Computed values

NiSbSe4 (P2/m) by r2SCAN+rVV10 => E_exfol 21.2 meV Å⁻², E_exfoliation 82 meV atom⁻¹, monolayer density of states at the Fermi level 0.21 per eV per atom, valence–conduction band overlap in the monolayer 0.05 eV, single-layer work function Φ 5.34 eV
GePTe (Pnna) by r2SCAN+rVV10 => E_exfol 14.7 meV Å⁻², E_exfoliation 63 meV atom⁻¹, exfoliation energy for a more favorable stacking order 15.1 meV Å⁻²
AlCl2F (Immm) by r2SCAN+rVV10 => E_exfol 13.3 meV Å⁻², E_exfoliation 40 meV atom⁻¹, ionization potential of the 2D sheet 8.10 eV, single-layer electron affinity 1.97 eV, monolayer thickness between outermost atomic centers 3.21 Å
NiPd3Se8 (C2/m) by r2SCAN+rVV10 => E_exfol 29.7 meV Å⁻², E_exfoliation 117 meV atom⁻¹, ionization potential of the 2D sheet 5.56 eV, single-layer electron affinity 4.96 eV
AgMnCl4 (C2/c) by r2SCAN+U+rVV10 => E_exfol 13.9 meV Å⁻², E_exfoliation 57 meV atom⁻¹, ionization potential of the 2D sheet 6.95 eV, single-layer electron affinity 6.59 eV
Bi2Sn2S5 (P-3m1) by r2SCAN+rVV10 => E_exfol 17.7 meV Å⁻², E_exfoliation 28 meV atom⁻¹, ionization potential of the 2D sheet 5.75 eV
SiSe2 (P2_1/c) by r2SCAN+rVV10 => E_exfol 11.4 meV Å⁻², E_exfoliation 54 meV atom⁻¹, ionization potential of the 2D sheet 6.05 eV, single-layer electron affinity 3.30 eV, monolayer thickness between outermost atomic centers 3.76 Å
TaTcS4 (Pm) by r2SCAN+rVV10 => E_exfol 22.7 meV Å⁻², E_exfoliation 67 meV atom⁻¹, ionization potential of the 2D sheet 5.95 eV
PtF4 (Cmce) by r2SCAN+rVV10 => E_exfol 23.8 meV Å⁻², E_exfoliation 60 meV atom⁻¹, ionization potential of the 2D sheet 8.97 eV, single-layer electron affinity 8.52 eV
SbI3 (R-3) by r2SCAN+rVV10 => E_exfol 12.7 meV Å⁻², E_exfoliation 76 meV atom⁻¹, ionization potential of the 2D sheet 6.30 eV
AuInTe2 (Pccm) by r2SCAN+rVV10 => E_exfol 18.8 meV Å⁻², E_exfoliation 121 meV atom⁻¹, exfoliation energy for a more favorable stacking order 20.9 meV Å⁻²
TlBiSnS3 (P2_1/m) by r2SCAN+rVV10 => E_exfol 35.8 meV Å⁻², E_exfoliation 98 meV atom⁻¹, exfoliation energy E_exf with the layer frozen at its bulk geometry 44.6 meV Å⁻², ionization potential of the 2D sheet 4.99 eV
AgSb2Te4 (R-3m) by r2SCAN+rVV10 => E_exfol 22.5 meV Å⁻², E_exfoliation 50 meV atom⁻¹, monolayer density of states at the Fermi level 0.44 per eV per atom, single-layer work function Φ 4.90 eV, monolayer thickness between outermost atomic centers 10.55 Å
Ba8Pd3Cu (R-3m) by r2SCAN+rVV10 => E_exfol 32.9 meV Å⁻², E_exfoliation 202 meV atom⁻¹, monolayer density of states at the Fermi level 0.78 per eV per atom, single-layer work function Φ 2.53 eV, monolayer total magnetic moment 1.3 μB per formula unit
BaCdSn2F8 (P2/m) by r2SCAN+rVV10 => E_exfol 25.7 meV Å⁻², E_exfoliation 69 meV atom⁻¹, exfoliation energy E_exf with the layer frozen at its bulk geometry 40.4 meV Å⁻²
BiSiTe3 (R-3) by r2SCAN+rVV10 => E_exfol 16.2 meV Å⁻², E_exfoliation 75 meV atom⁻¹, ionization potential of the 2D sheet 5.52 eV